r²SCAN predicts that rhombohedral KAgCl3 [R-3c, No. 167] (+0.8% (0001) biaxial strain) has a strain along the (0001) plane normal of -0.987 %.

HSE06 predicts that CdZn4O5 [R3m] (+2% biaxial strain in the (0001) plane) has a strain along the (0001) plane normal of -1.630 %.

r²SCAN predicts that hexagonal MoN2 [P-6m2, No. 187] (-2% (0001) biaxial strain) has a strain along the (0001) plane normal of 0.788 %.

HSE06 predicts that CuGaSi2O6 [R3] (+2% biaxial strain in the (0001) plane) has a strain along the (0001) plane normal of -1.195 %.

r²SCAN gives lonsdaleite Si (-1.5% (0001) biaxial strain) a strain along the (0001) plane normal of 0.496 %.

r2SCAN+D3(BJ) gives trigonal HfTi2Te6 [P-31m, No. 162] (+1.2% (0001) biaxial strain) a strain along the (0001) plane normal of -0.718 %.

r2SCAN+rVV10 gives rhombohedral GeSb6S10 [R-3m, No. 166] (+1.5% (0001) biaxial strain) a strain along the (0001) plane normal of -1.447 %.